First-principles data

We ran r2SCAN+U on Cr1 F6 K1 Pb1 (#163) and found that its effective mass of holes in the a–b plane is 5.5 mₑ and its effective mass of holes in the c direction is 4.9 mₑ.
When H7 Li1 Mg2 Os1 (#194) is calculated with r2SCAN, the effective mass of holes in the a–b plane is 4.3 mₑ and the effective mass of holes in the c direction is 3.7 mₑ.
When Ca1 Cr1 F6 In2 (#59) is calculated with r2SCAN+U, the effective mass of holes in the c direction is 17 mₑ, the mh* (∥ a) is 19 mₑ and the effective hole mass parallel to b is 24 mₑ.
We ran r2SCAN on hexagonal CaAl₂O₄ and found that its effective mass of holes in the a–b plane is 7.0 mₑ and its effective mass of holes in the c direction is 2.0 mₑ.
We ran r2SCAN+rVV10 on Cd5 Po1 S4 (#119) and found that its effective mass of holes in the a–b plane is 0.31 mₑ.
We ran r2SCAN+rVV10 on KAgYCl6 (C2) and found that its effective hole mass parallel to b is 3.0 mₑ and its mh* (∥ a) is 20 mₑ.
We ran r2SCAN+rVV10 on C₂₂H₂₇Cl₂NPb (#5) and found that its hole mass 21° off [101] is 6.3 mₑ, its effective hole mass parallel to b is 9.7 mₑ and its hole mass 5° off [101̄] is 9.8 mₑ.
When O14 Si4 V2 Zn3 (#15) is calculated with r2SCAN+U, the effective mass of holes in the c direction is 2.4 mₑ.
When Bi3 F1 O4 (#5) is calculated with r2SCAN, the effective mass of holes in the c direction is 1.3 mₑ, the effective hole mass parallel to b is 3.6 mₑ and the hole effective mass perpendicular to the bc plane is 17 mₑ.
We ran r2SCAN+rVV10 on Br7 Cs3 Mg2 (#139) and found that its effective mass of holes in the a–b plane is 3.2 mₑ and its effective mass of holes in the c direction is 33 mₑ.
We ran r2SCAN+rVV10 on C₁₆H₁₄N₄O₂ (#2) and found that its effective mass of holes at 12° to the b-axis is 15 mₑ and its hole mass 21° off [111] is 31 mₑ.
We ran r2SCAN on Cs1 F6 Ti1 Tl1 (#149) and found that its effective mass of holes in the a–b plane is 6.4 mₑ and its effective mass of holes in the c direction is 30 mₑ.
We ran r2SCAN+rVV10 on F6 Hg3 Si1 Te2 (#12) and found that its effective hole mass parallel to b is 0.78 mₑ, its effective mass of holes at 9° to the ab-plane normal is 1.0 mₑ and its hole effective mass mh* at 9° from [100] is 1.7 mₑ.
We ran r2SCAN on K1 Na1 O4 Sb2 (#5) and found that its effective mass of holes in the c direction is 1.1 mₑ, its effective hole mass parallel to b is 4.4 mₑ and its hole effective mass perpendicular to the bc plane is 4.8 mₑ.
We ran r2SCAN+U on Cr1 Na4 O6 Sb1 (#5) and found that its effective hole mass parallel to b is 11 mₑ, its hole effective mass mh* at 6° from [100] is 28 mₑ and its effective mass of holes at 6° to the ab-plane normal is 46 mₑ.
We ran r2SCAN+rVV10 on Ag1 Cl4 Hg1 Na1 (#74) and found that its effective mass of holes in the c direction is 2.9 mₑ, its mh* (∥ a) is 2.9 mₑ and its effective hole mass parallel to b is 5.7 mₑ.
We ran r2SCAN+rVV10 on C₉H₁₀ClNO₃ (#9) and found that its hole effective mass at 3 degrees from the direction perpendicular to the bc plane is 2.9 mₑ and its mh* (3° from c) is 6.6 mₑ.
We ran r2SCAN on Cd1 Np2 O9 Tl3 (#164) and found that its effective mass of holes in the a–b plane is 1.6 mₑ and its effective mass of holes in the c direction is 1.8 mₑ.
We ran r2SCAN+U+rVV10 on Br6 Li2 Mn1 Pb1 (#146) and found that its effective mass of holes in the a–b plane is 1.6 mₑ and its effective mass of holes in the c direction is 4.3 mₑ.
When CdThTeO6 (P-31c) is calculated with r2SCAN, the effective mass of holes in the a–b plane is 3.2 mₑ and the effective mass of holes in the c direction is 2.6 mₑ.
We ran r2SCAN+rVV10 on Ca3 Cl8 Pb1 (#166) and found that its effective mass of holes in the a–b plane is 1.8 mₑ and its effective mass of holes in the c direction is 4.0 mₑ.
When F1 H1 Mg1 O1 (#19) is calculated with r2SCAN, the effective mass of holes in the c direction is 2.8 mₑ, the effective hole mass parallel to b is 7.2 mₑ and the mh* (∥ a) is 9.7 mₑ.
We ran r2SCAN+rVV10 on Rb3AuHCl (P21/m) and found that its effective hole mass parallel to b is 2.5 mₑ, its hole effective mass at 4 degrees from the direction perpendicular to the bc plane is 39 mₑ and its mh* (4° from c) is 43 mₑ.